{"compound": "Bi₂Si₂O₇", "space_group": "C2/m, no. 12", "method": "DFT-r2SCAN", "conventional cell volume (22 atoms) [Å³]": 305.4, "volume per atom [Å³]": 13.88}
{"compound": "indium(III) selenide", "space_group": "P-3m1, no. 164", "method": "r2SCAN+rVV10", "cell volume [Å³]": 129.3, "number of atoms in the cell": 5}